Task: estimate the PBEsol result for Zn5Mn2Sb in I4mm (remark: not the ground state).
Answer: volume of the conventional unit cell (Z = 2) 247.5 Å³

Task: estimate the LDA result for CaGa2 in Fd-3m.
Answer: volume of the conventional unit cell 457.1 Å³ and number of formula units Z 8

Q: What does PBEsol give for strontium thiocyanate in C2/c?
A: The volume of the conventional unit cell (Z = 4) is 519.7 Å³ and the volume per atom is 18.56 Å³.

Task: estimate the LDA result for Fe6Al3VSi2 in Cmmm.
Answer: conventional cell volume (Z = 2) 255.9 Å³

Q: What does PBEsol give for Li4SiGeO6 in Cm?
A: The unit cell volume is 245.3 Å³ and the number of atoms in the cell is 24.

Task: estimate the MACE-MPA-0 (machine-learned potential) result for MnPdGe in P-62m.
Answer: cell volume 134.5 Å³ and number of atoms in the cell 9

Task: estimate the PBEsol result for Sn5C3 in Cm.
Answer: volume of the conventional unit cell (16 atoms) 320.1 Å³

Task: estimate the r²SCAN+SOC result for CrB-type niobium monoboride in Cmcm.
Answer: volume of the unit cell (8 atoms) 91.35 Å³

Task: estimate the OFR2 result for Ge3Se2O4 in P1.
Answer: unit cell volume 154.7 Å³, number of atoms in the cell 9 and volume per atom 17.19 Å³

Q: What does r2SCAN give for scheelite zirconium germanate?
A: The unit cell volume (Z = 4) is 252.0 Å³.

Q: What does PET-OMat-S (machine-learned potential) give for CoPtFe6 in P-6m2 (remark: not the ground state)?
A: The unit cell volume (8 atoms) is 94.35 Å³.

Task: estimate the optB86b-vdW result for bismuthyl nitrate in Cmme.
Answer: volume of the unit cell (24 atoms) 331.4 Å³

Q: What does revPBE give for IrCo3 in P-6m2?
A: The volume of the conventional unit cell (4 atoms) is 49.49 Å³ and the volume per atom is 12.37 Å³.

Task: estimate the HISS result for CuZnScSe3 in Cm.
Answer: unit-cell volume 288.2 Å³, number of formula units Z 2 and volume per atom 24.02 Å³

Q: What does r²SCAN+rVV10 give for Ag5SbSe4 in Cmc21?
A: The cell volume (Z = 4) is 912.4 Å³ and the volume per atom is 22.81 Å³.

Task: estimate the r2SCAN result for dihafnium nitride in I41/amd.
Answer: conventional cell volume (Z = 4) 186.5 Å³

Task: estimate the HSE06 result for strontium pyrovanadate in C2/m.
Answer: unit cell volume 365.3 Å³ and number of atoms in the cell 22

Q: What does r2SCAN give for Ir2Zn3 in R-3m?
A: The volume of the conventional unit cell (hexagonal axes, 15 atoms) is 209.1 Å³ and the volume per atom is 13.94 Å³.

Q: What does LDA+U give for Ba4CuAuO4Cl2 in C2/m?
A: The conventional cell volume (24 atoms) is 568.8 Å³.

Task: estimate the CHGNet 0.3.0 (machine-learned potential) result for niobium arsenide in I41md.
Answer: unit cell volume (8 atoms) 142.9 Å³

Task: estimate the PBEsol result for Cs2SnBrCl5 in I4mm.
Answer: conventional cell volume 568.5 Å³, number of atoms in the cell 18 and volume per atom 31.58 Å³

Task: estimate the PBE result for silver(II) oxide in P42/mmc.
Answer: unit cell volume (4 atoms) 60.47 Å³

Task: estimate the optB86b-vdW result for LiOH·H2O in Pmn21.
Answer: unit cell volume (12 atoms) 87.48 Å³

Task: estimate the rev-vdW-DF2 result for AuCl in I41/amd.
Answer: unit-cell volume 402.2 Å³ and number of atoms in the cell 16

Task: estimate the PBE result for BeNi in Pm-3m.
Answer: cell volume (Z = 1) 17.81 Å³

Task: estimate the rev-vdW-DF2 result for PbSnSSe in Cm.
Answer: volume of the unit cell 427.5 Å³ and number of atoms in the cell 16

Q: What does PET-OMAD-S (machine-learned potential) give for RbAuI2 in P63/mmc?
A: The unit cell volume (Z = 2) is 480.8 Å³.

Q: What does r2SCAN give for Cr2Pd2AgAu3 in Fmmm?
A: The unit-cell volume (32 atoms) is 517.4 Å³.

Q: What does PBE give for InGa5P3Sb3 in Cm?
A: The unit-cell volume is 626.2 Å³ and the number of atoms in the cell is 24.

Q: What does PET-OMat-S (machine-learned potential) give for double perovskite Ba2ScNbO6?
A: The unit-cell volume is 578.6 Å³ and the number of atoms in the cell is 40.

Q: What does r2SCAN give for LaPdPt3B in P6/mmm?
A: The volume of the unit cell (Z = 2) is 200.4 Å³.

Task: estimate the PBE result for ZnSiN2 in R3m.
Answer: unit cell volume (hexagonal axes, 12 atoms) 129.4 Å³